crystal; symmetry; system; functional; result
GeV2O6; P-1; -; r2SCAN+U; "elastic stiffness C11 452 GPa; elastic stiffness C12 80.3 GPa; elastic stiffness C13 109 GPa; elastic stiffness C22 175 GPa; elastic stiffness C23 141 GPa; elastic stiffness C33 290 GPa"
Ir2As2TeSe; P2_1; -; MACE-MPA-0 (machine-learned potential); compression modulus 146 GPa
HfNb2TaC4; Pmmm; -; r2SCAN-L; density of states N(E) averaged over approximately EF ± 0.2 eV 0.355 states/eV per atom
ScNbS4; C2/m; -; r2SCAN+rVV10; "elastic stiffness C11 44.2 GPa; elastic stiffness C12 10.5 GPa; elastic stiffness C13 30.8 GPa; elastic stiffness C22 137 GPa; elastic stiffness C23 26.3 GPa; elastic stiffness C33 93.0 GPa"
SOCl2; P2_1/c; -; r2SCAN+rVV10; "size of the O NMR quadrupolar coupling CQ 6.07 MHz; highest pure quadrupole resonance frequency of oxygen 1.78 MHz"
La6Ge2PS3; C2/m; -; r2SCAN+rVV10; "ε″ (interband, 3 eV) 7.4; ε″ (interband, 5 eV) 6.9"
Al3PAsSb; C222; -; HLE17; electron effective mass m* 0.19 mₑ
Ba4ZrO6(10-11) surface; R-3c; terminated by Ba over O, from the bulk band edges; DFT-HSE06; E_vac − E_VBM 4.6 eV